{"compound": "TaRuCN", "space_group": "P3m1", "method": "BLYP", "remark": "doubtful: this method may have relaxed the cell to another structure than the given one", "mean density of states in a window of roughly ±0.2 eV centred on EF [states/eV per atom]": 0.118}
{"compound": "Ni2C", "space_group": "I4/mcm", "system": "same cell size and shape as Ni2B", "method": "GGA-PBE", "mean density of states in a window of roughly ±0.2 eV centred on EF [states/eV per atom]": 0.557}
{"compound": "CaRu2As2", "space_group": "I4/mmm", "method": "GGA-PBEsol", "mean density of states in a window of roughly ±0.2 eV centred on EF [states/eV per atom]": 0.302, "shear modulus (VRH average) [GPa]": 62.18, "Young's modulus E in the Hill approximation [GPa]": 158.1, "second-order elastic constant C11 [GPa]": 236.8, "second-order elastic constant C12 [GPa]": 94.44, "second-order elastic constant C13 [GPa]": 65.27}
{"compound": "Ru2Cu", "space_group": "P-3m1", "system": "same cell size and shape as Ru2Ir", "method": "GGA-PBE", "mean density of states in a window of roughly ±0.2 eV centred on EF [states/eV per atom]": 1.212, "average Fermi velocity [10⁵ m/s]": 3.752}